First-principles data

Calculations on a SrSn0.25Ti0.75O3/Sr0.5Pb0.5Sn0.25Ti0.75O3 heterostructure (substrate: KTaO3(001)) with a dielectric-dependent hybrid with spin–orbit coupling (remark: this method failed a lab check: barrier for electrons) yield a conduction band offset (Sr0.5Pb0.5Sn0.25Ti0.75O3 relative to SrSn0.25Ti0.75O3) of -0.161 eV.

With r2SCAN, we obtain for Ba6NpO8 (Fm-3m) a cell volume per atom of 21.6 Å3/atom.

Calculations on a CaTiO3/LaGaO3 heterostructure (substrate: LaAlO3(001)) with a dielectric-dependent hybrid with spin–orbit coupling (remark: this method failed a lab check: barrier for electrons) yield a conduction band offset (LaGaO3 relative to CaTiO3) of 1.440 eV.

Calculations on LaInTeO6 (P-31c) (600 K) with r2SCAN yield a 50% quantile of the κL-weighted phonon frequency distribution for a 100 nm grain size of 62 cm^-1 and a 90% quantile of the κL-weighted phonon frequency distribution for a 100 nm grain size of 245 cm^-1.

Calculations on Ba6Sr2RhPt (Fm-3m) with r2SCAN yield a density of states at the Fermi level of 0.93 per eV per atom.

With PET-OMAD-S (machine-learned potential), we obtain for Ga2ScAl3N4P2 (Cm) a cell volume per atom of 14.3 Å3/atom.

Calculations on Na4MgWO6 (C2) with r2SCAN yield a modulus of rigidity of 63 GPa and a Young modulus of 154 GPa.

Calculations on Sr2Rh4PtSn3 (P-4m2) with r2SCAN yield an avg. Bader vol. (Sr) of 18.4 Å^3, an avg. Bader vol. (Rh) of 22.4 Å^3, an avg. Bader vol. (Pt) of 23.6 Å^3 and an avg. Bader vol. (Sn) of 21.5 Å^3.